* RuTa15 (No. 221), neutral Ta vacancy (V_Ta) (site 3 of 4), 32-atom simulation cell, Ru-rich chemical potentials: r2SCAN+D3(BJ) E_f 3.49 eV
* TeTi3 (No. 221): DFT (r2SCAN) density of states at the Fermi energy including spin-orbit interaction 0.87 per eV per atom
* GaMnRhTa (No. 216): r2SCAN shifted to the HSE06 gap refractive index extrapolated to infinite wavelength 4.66, optical permittivity ε_opt 21.7, refractive index at 589 nm 5.76, threshold energy for direct absorption of 1 per micrometer 1.41 eV, computed absorption onset relative to the band gap 0.50 eV, threshold energy for direct absorption of 10 per micrometer 1.86 eV
* Au3P11 (No. 8): r2SCAN+SOC valence-band spin splitting 10 meV, VB spin-splitting coefficient α 0.30 eV Å, spin-splitting energy ΔE (CB) 17 meV